Calculated properties

compound & space group & theory & remark & result \\
\hline
AsBa₄OP & Cmcm & r2SCAN+rVV10 & has imaginary modes & frequency of the most unstable phonon mode -81 cm⁻¹; frequency of the highest phonon mode 411 cm⁻¹ \\
Ba2Ca2Sb2S & I4/mmm & r2SCAN+rVV10 & has imaginary modes & frequency of the most unstable phonon mode -46 cm⁻¹; frequency of the highest phonon mode 406 cm⁻¹; highest Γ-point LO phonon wavenumber 406 cm⁻¹ \\
LaAg2IrO6 & P21/c & DFT-r2SCAN & has imaginary modes & frequency of the most unstable phonon mode -32 cm⁻¹ \\
InVF₆ (indium vanadium fluoride) & Fm3̄m & r2SCAN+U & has imaginary modes & frequency of the most unstable phonon mode -59 cm⁻¹; frequency of the highest phonon mode 682 cm⁻¹ \\
9R-barium ruthenate & - & DFT-r2SCAN & has imaginary modes & frequency of the most unstable phonon mode -185 cm⁻¹ \\
Sr₂TaMoO₆ (strontium tantalum molybdenum oxide) & I4/m & r2SCAN+U & has imaginary modes & frequency of the most unstable phonon mode -53 cm⁻¹; frequency of the highest phonon mode 838 cm⁻¹ \\
Bi2CoO6 & P321 & r2SCAN+U & has imaginary modes & frequency of the most unstable phonon mode -281 cm⁻¹ \\
ordered PbZr₀.₇₅Ti₀.₂₅O₃ & I4mm & DFT-r2SCAN & has imaginary modes & frequency of the most unstable phonon mode -60 cm⁻¹; frequency of the highest phonon mode 835 cm⁻¹; highest Γ-point LO phonon wavenumber 835 cm⁻¹ \\
Mg₂RuH₆ (magnesium ruthenium hydride) & Fm3̄m & DFT-r2SCAN & has imaginary modes & frequency of the most unstable phonon mode -212 cm⁻¹; frequency of the highest phonon mode 2053 cm⁻¹ \\
HfGeMoO6 & P42nm & r2SCAN+U & has imaginary modes & frequency of the most unstable phonon mode -576 cm⁻¹; frequency of the highest phonon mode 814 cm⁻¹ \\
Sr2ZrIrO6 & I4/m & DFT-r2SCAN & has imaginary modes & frequency of the most unstable phonon mode -35 cm⁻¹ \\
hexagonal lithium borohydride & - & DFT-r2SCAN & has imaginary modes & frequency of the most unstable phonon mode -273 cm⁻¹; frequency of the highest phonon mode 2561 cm⁻¹; highest Γ-point LO phonon wavenumber 2561 cm⁻¹ \\
cuprous oxide (Cu₂O) & Fd3̄m & DFT-r2SCAN & has imaginary modes & frequency of the most unstable phonon mode -27 cm⁻¹; frequency of the highest phonon mode 699 cm⁻¹; highest Γ-point LO phonon wavenumber 699 cm⁻¹ \\
SrCuCoF₆ (strontium copper cobalt fluoride) & C2 & r2SCAN+U & has imaginary modes & frequency of the most unstable phonon mode -26 cm⁻¹; frequency of the highest phonon mode 514 cm⁻¹; highest Γ-point LO phonon wavenumber 514 cm⁻¹ \\
InNbB2O6 & Pmn21 & DFT-r2SCAN & has imaginary modes & frequency of the most unstable phonon mode -36 cm⁻¹; frequency of the highest phonon mode 1521 cm⁻¹; highest Γ-point LO phonon wavenumber 1521 cm⁻¹ \\
CaMg₂Cl₆·12H₂O & R3̄ & r2SCAN+rVV10 & has imaginary modes & frequency of the most unstable phonon mode -229 cm⁻¹; frequency of the highest phonon mode 3788 cm⁻¹; highest Γ-point LO phonon wavenumber 3788 cm⁻¹ \\
ordered Ba₀.₈Sr₀.₂HfO₃ & R3̄m & DFT-r2SCAN & has imaginary modes & frequency of the most unstable phonon mode -90 cm⁻¹; frequency of the highest phonon mode 829 cm⁻¹ \\
BiCl₂CuS & Cmcm & DFT-r2SCAN & has imaginary modes & frequency of the most unstable phonon mode -44 cm⁻¹; frequency of the highest phonon mode 315 cm⁻¹ \\
silver bismuth tungstate (AgBiW₂O₈) & C2/m & DFT-r2SCAN & has imaginary modes & frequency of the most unstable phonon mode -18 cm⁻¹; frequency of the highest phonon mode 940 cm⁻¹; highest Γ-point LO phonon wavenumber 936 cm⁻¹ \\
NiTi2(PO4)3 & R-3c & r2SCAN+U & has imaginary modes & frequency of the most unstable phonon mode -253 cm⁻¹ \\